Q: What does r²SCAN give for Fe₈Co₄PbGe₃ (space group P4̄3m, #215)?
A: The unit cell volume is 195.4 Å³ and the number of formula units Z is 1.

Q: What does r²SCAN give for VMnRuSi (space group F4̄3m, #216)?
A: The unit cell volume (16 atoms) is 191.4 Å³.

Q: What does PET-OMat-S (machine-learned potential) give for VRe (space group P2₁/m, #11)?
A: The unit cell volume is 56.68 Å³, the number of formula units Z is 2 and the volume per atom is 14.17 Å³.

Q: What does r2SCAN+SOC give for LiSrAs (space group P4/nmm)?
A: The unit cell volume is 140.1 Å³, the number of atoms in the cell is 6 and the volume per atom is 23.35 Å³.

Task: estimate the GGA-PBE result for beta-Sn3N4 (space group P63/m).
Answer: unit cell volume 239.9 Å³ and number of atoms in the cell 14

Q: What does SevenNet-0 (machine-learned potential) give for GeBiSbS₄ (space group I4̄m2, #119)?
A: The unit cell volume is 344.8 Å³ and the number of formula units Z is 2.

Task: estimate the GGA-PBEsol result for CdBe₇S₅Se₃ (space group P3m1, #156).
Answer: unit cell volume 260.9 Å³ and number of atoms in the cell 16

Q: What does r²SCAN give for HfBe₂Ge₂ (space group P3̄m1, #164)?
A: The unit cell volume is 77.10 Å³, the number of atoms in the cell is 5 and the volume per atom is 15.42 Å³.

Task: estimate the r2SCAN+rVV10 result for CsCu₂VS₄ (space group Pma2, #28).
Answer: unit cell volume 415.7 Å³ and number of formula units Z 2

Q: What does GFN1-xTB (tight binding) give for Al4PAs2Sb (space group Pm)?
A: The unit cell volume is 178.3 Å³ and the number of formula units Z is 1.

Task: estimate the r2SCAN+rVV10 result for CoPtSe4 (space group C2/m).
Answer: unit cell volume 229.4 Å³ and number of atoms in the cell 12

Task: estimate the GGA-PBEsol result for CsRbIn2As2O (space group Cm).
Answer: unit cell volume 395.1 Å³ and number of atoms in the cell 14

Q: What does PET-OMat-S (machine-learned potential) give for WCr7 (space group P2/m)?
A: The unit cell volume (8 atoms) is 98.17 Å³.

Task: estimate the GGA-PBEsol result for Be₃HgS₄ (space group Cmmm, #65).
Answer: unit cell volume 229.7 Å³ and number of atoms in the cell 16

Q: What does r²SCAN give for MnPtP (space group F-43m)?
A: The unit cell volume (Z = 4) is 199.3 Å³ and the volume per atom is 16.61 Å³.

Q: What does r²SCAN give for rocksalt SrO (space group Fm3̄m, #225)?
A: The unit cell volume is 137.4 Å³, the number of formula units Z is 4 and the volume per atom is 17.17 Å³.

Q: What does revPBE+D3 give for Zr2Ga (space group I4/mcm)?
A: The unit cell volume is 233.4 Å³, the number of atoms in the cell is 12 and the volume per atom is 19.45 Å³.

Q: What does r2SCAN+D4 give for GeSi4Br2 (space group P-3m1)?
A: The unit cell volume is 340.8 Å³ and the number of formula units Z is 2.

Task: estimate the LDA result for V₂Se (space group P4/nmm, #129).
Answer: unit cell volume 90.27 Å³ and number of formula units Z 2

Task: estimate the r2SCAN+rVV10 result for CoSCl (space group Pmmn, #59).
Answer: unit cell volume (6 atoms) 105.8 Å³

Task: estimate the TM result for TiNb (space group Fd-3m).
Answer: unit cell volume 278.1 Å³ and number of atoms in the cell 16

Q: What does MS-PBEl give for V3C4 (space group Immm)?
A: The unit cell volume is 113.3 Å³, the number of formula units Z is 2 and the volume per atom is 8.094 Å³.

Task: estimate the r2SCAN+rVV10 result for HgBi₂ (space group P3̄m1, #164).
Answer: unit cell volume 96.57 Å³ and number of formula units Z 1

Task: estimate the LDA result for Mg₄SnGeSi₂N₈ (space group P1, #1).
Answer: unit cell volume 185.1 Å³, number of atoms in the cell 16 and volume per atom 11.57 Å³

Q: What does r²SCAN give for In2AlB2N5 (space group R3m)?
A: The unit cell volume (hexagonal axes) is 316.2 Å³, the number of formula units Z is 3 and the volume per atom is 10.54 Å³.

Task: estimate the r²SCAN result for NaLaHf₂O₆ (space group P4/mmm, #123).
Answer: unit cell volume (Z = 1) 136.6 Å³

Task: estimate the GGA-PBEsol result for Li₂SnBr₄Cl₂ (space group I4/mmm, #139).
Answer: unit cell volume 507.7 Å³ and number of atoms in the cell 18

Task: estimate the r²SCAN result for CuAl5S8 (space group F-43m).
Answer: unit cell volume (56 atoms) 986.7 Å³ and volume per atom 17.62 Å³

Task: estimate the GGA-PBE result for S (space group P3₁21, #152).
Answer: unit cell volume 104.3 Å³ and number of atoms in the cell 3

Q: What does PET-OMat-S (machine-learned potential) give for hcp La (space group P6₃/mmc, #194)?
A: The unit cell volume (2 atoms) is 75.29 Å³.

Task: estimate the GGA-PBEsol result for Cd₃Be₄S₆Se (space group R3m, #160).
Answer: unit cell volume (hexagonal axes, Z = 3) 786.8 Å³ and volume per atom 18.73 Å³

Q: What does PET-MAD-S 1.6+D3(BJ) (machine-learned potential) give for PNCl2 (space group Cmc21)?
A: The unit cell volume (16 atoms) is 362.0 Å³ and the volume per atom is 22.63 Å³.